Calculated properties

Q: What does MS-B86bl give for Ge2Si [P-62m]?
A: The volume of the unit cell is 159.1 Å³ and the number of formula units Z is 3.

Q: What does r²SCAN give for CeCu2Si2 [I4/mmm]?
A: The volume of the unit cell (Z = 2) is 164.0 Å³ and the volume per atom is 16.40 Å³.

Q: What does rigid-ion Morse (force field) give for SnSiGeO6 [P1]?
A: The volume of the unit cell (9 atoms) is 145.8 Å³ and the volume per atom is 16.21 Å³.

Task: estimate the GGA-PBEsol result for tetragonal mercury oxide.
Answer: volume of the unit cell 56.46 Å³ and number of atoms in the cell 4

Q: What does GGA-PBEsol give for NbPd$_2$ [Cmcm, orthorhombic]?
A: The volume of the unit cell is 184.0 Å³, the number of atoms in the cell is 12 and the volume per atom is 15.33 Å³.

Q: What does r²SCAN give for BaFeN$_3$ [Cmcm, orthorhombic]?
A: The volume of the unit cell is 303.4 Å³ and the number of atoms in the cell is 20.

Q: What does BLYP give for V$_3$Mo$_5$ [P4/mmm, tetragonal]?
A: The volume of the unit cell (Z = 1) is 123.2 Å³ and the volume per atom is 15.40 Å³.

Task: estimate the PET-OMat-S+D3(BJ) (machine-learned potential) result for zinc-blende BeS [F-43m].
Answer: volume of the unit cell (Z = 4) 111.8 Å³